Compound; Space group; Theory; Remark; Result
Mg3NiAl3Ge2; P-62m, hexagonal; r²SCAN; -; "nearest-neighbour Ni–Al distance 2.50 Å; nearest-neighbour Al–Ge distance 2.62 Å; nearest-neighbour Mg–Ni distance 2.64 Å"
Ca2Au3InGa4; P-4m2; r²SCAN; metallic, and in good metals electrons carry most of the heat; "bulk/shear modulus ratio 3.27; longitudinal wave speed cL 3.60 km s⁻¹; vt 1.68 km s⁻¹; average speed of sound 1.89 km s⁻¹; θD 205 K; amorphous limit of the lattice thermal conductivity 0.51 W/m-K"